Calculated properties

| Compound | Symmetry | Case | Functional | Remark | Result |
|---|---|---|---|---|---|
| GaAgBaF₆ | P312 | - | r2SCAN meta-GGA | - | silver electric field gradient (V_zz) 6.04 ×10²¹ V/m²; quadrupole asymmetry parameter for silver 0.00; barium electric field gradient (V_zz) -1.03 ×10²¹ V/m²; quadrupole asymmetry parameter for barium 0.00; modulus of the barium nuclear quadrupole coupling e²Qq/h 5.88 MHz; maximum barium nuclear quadrupole resonance (NQR) frequency 2.94 MHz |
| Rh₆SiB₂ | Immm | - | r2SCAN meta-GGA | - | unscreened plasma energy of the conduction electrons 2.80 eV; minimum unscreened plasma energy over polarizations 2.41 eV; energy of the lowest plasmon mode 20.56 eV; solar absorptivity of the opaque material 37 %; T_lum (film thickness 10 nm) 17 %; width of the hyperbolic frequency range 0.00 eV |
| MoNb₂ZrAs₄ | Pm | - | r2SCAN meta-GGA | - | formation energy per atom -0.71 eV/atom |
| GaZn₃Hf₄ | Pmm2 | - | r2SCAN meta-GGA | - | width of the hyperbolic frequency range 0.00 eV; average interband dielectric loss factor ε″ over the 800–2500 nm band 24 |
| ordered Ba₀.₂₅Sr₀.₇₅F₂ | Pm3̄m | Y_Sr, defect formation energy minimized over growth conditions | r2SCAN with HSE06 band edges | further charges may be stable | defect formation energy E^f for a mid-gap Fermi level -2.62 eV |
| Rh₃MnNa₃S₈ | R3̄m | - | HSE06 hybrid DFT | - | calculated band-gap energy 1.34 eV |
| zircon-type VScO₄ | I4₁/amd | +3% (001) biaxial strain | DFT (PBEsol) | - | energy difference ΔE with respect to the unstrained lattice 15.81 meV atom⁻¹; mean in-plane stress σ_∥ (positive = tensile) 6.927 GPa |
| WZnN₂ | P6₃mc | - | r2SCAN meta-GGA | - | shear modulus G 134 GPa; modulus of elasticity in tension 344 GPa; Poisson's ratio σ 0.29; D_calc 10.9 g cm⁻³; modulus of hydrostatic compression 268 GPa; universal elastic anisotropy index 1.4 |
| Ga₃ZnLa₄ | I4/mmm | - | r2SCAN meta-GGA | - | C11 93.8 GPa; C12 22.3 GPa; C13 44.7 GPa; C33 74.6 GPa; C44 38.8 GPa; C66 20.5 GPa |
| Ni₂Rb₂TeO₆ | C2/m | at T = 600 K | r2SCAN+U | - | κ_lat 1.8 W/(m K); lattice thermal conductivity κ_l in the absence of isotopic disorder 1.8 W/(m K); lattice thermal conductivity κ_L for 100 nm grains 1.6 W/(m K); lattice heat diffusivity 0.67 mm²/s; C_V 2.69 MJ/(m³ K); C_v-weighted anharmonic phonon linewidth as % of frequency 5.4 |
| Au₃SiP₇ | P2₁/m | - | r2SCAN meta-GGA | - | P–P nearest-neighbor distance 2.18 Å; shortest Au–P distance 2.40 Å; shortest Si–P distance 2.41 Å |
| Sb₂Te(0001) [P3̄m1] grown on Li₂O(111) [Fm3̄m] | - | - | r2SCAN+rVV10 | - | minimum interfacial distance 2.89 Å; interfacial dipole shift 0.547 eV |